Compound, Space group, Functional, Result
α-W2HfO8, -, r²SCAN, V_zz(Hf) 6.57 ×10²¹ V/m²; η of the EFG at Hf 0.00; absolute value of eQV_zz/h at the hafnium nucleus 536 MHz; maximum hafnium nuclear quadrupole resonance (NQR) frequency 115 MHz
PtMn2Hf3, P4/mmm, r²SCAN, V_zz(Mn) 1.88 ×10²¹ V/m²; η of the EFG at Mn 0.00; absolute value of eQV_zz/h at the manganese nucleus 15.0 MHz; maximum manganese nuclear quadrupole resonance (NQR) frequency 4.49 MHz
La2AuAl7, P-4m2, r²SCAN, V_zz(La) 3.09 ×10²¹ V/m²; η of the EFG at La 0.39; absolute value of eQV_zz/h at the lanthanum nucleus 15.4 MHz; maximum lanthanum nuclear quadrupole resonance (NQR) frequency 3.25 MHz
Zr2YF11, Ibam, r²SCAN, V_zz(Y) 6.01 ×10²¹ V/m²; η of the EFG at Y 0.23; V_zz(Zr) -6.43 ×10²¹ V/m²; η of the EFG at Zr 0.40; absolute value of eQV_zz/h at the zirconium nucleus 27.3 MHz; maximum zirconium nuclear quadrupole resonance (NQR) frequency 7.97 MHz
AuYSi, Immm, r²SCAN, V_zz(Y) -1.38 ×10²¹ V/m²; η of the EFG at Y 0.83; V_zz(Si) -0.81 ×10²¹ V/m²
Cd2Tl3SbO6, C2/m, r²SCAN, V_zz(Cd) 9.06 ×10²¹ V/m²; η of the EFG at Cd 0.87; V_zz(Sb) 4.57 ×10²¹ V/m²; η of the EFG at Sb 0.54; absolute value of eQV_zz/h at the antimony nucleus 60.1 MHz; maximum antimony nuclear quadrupole resonance (NQR) frequency 17.1 MHz
Au4Zr, I4/m, r²SCAN, V_zz(Zr) -2.97 ×10²¹ V/m²; η of the EFG at Zr 0.00; absolute value of eQV_zz/h at the zirconium nucleus 12.6 MHz; maximum zirconium nuclear quadrupole resonance (NQR) frequency 3.79 MHz
C22H34Al2N2, P-1, r2SCAN+rVV10, V_zz(N) -5.46 ×10²¹ V/m²; η of the EFG at N 0.18; absolute value of eQV_zz/h at the nitrogen nucleus 2.70 MHz; maximum nitrogen nuclear quadrupole resonance (NQR) frequency 2.14 MHz; V_zz(Al) 6.30 ×10²¹ V/m²; η of the EFG at Al 0.08
ZnRuCoY2, Imm2, r²SCAN, V_zz(Ru) 8.18 ×10²¹ V/m²; η of the EFG at Ru 0.48; absolute value of eQV_zz/h at the ruthenium nucleus 91.0 MHz; maximum ruthenium nuclear quadrupole resonance (NQR) frequency 26.2 MHz; V_zz(Zn) 7.87 ×10²¹ V/m²; η of the EFG at Zn 0.68
KAgBr4, C2/c, r2SCAN+rVV10, V_zz(K) 0.80 ×10²¹ V/m²; η of the EFG at K 0.09; absolute value of eQV_zz/h at the potassium nucleus 1.16 MHz; maximum potassium nuclear quadrupole resonance (NQR) frequency 0.581 MHz; V_zz(Ag) 2.81 ×10²¹ V/m²; η of the EFG at Ag 0.83
Ga3CoCa2, P6_3/mmc, r²SCAN, V_zz(Ca) 1.87 ×10²¹ V/m²; η of the EFG at Ca 0.01; absolute value of eQV_zz/h at the calcium nucleus 1.85 MHz; maximum calcium nuclear quadrupole resonance (NQR) frequency 0.396 MHz; V_zz(Co) -0.72 ×10²¹ V/m²; η of the EFG at Co 0.79
FeCo2InC, P4/mmm, r²SCAN, V_zz(In) 0.16 ×10²¹ V/m²; η of the EFG at In 0.00; absolute value of eQV_zz/h at the indium nucleus 2.90 MHz; maximum indium nuclear quadrupole resonance (NQR) frequency 0.484 MHz; V_zz(C) -0.34 ×10²¹ V/m²; η of the EFG at C 0.00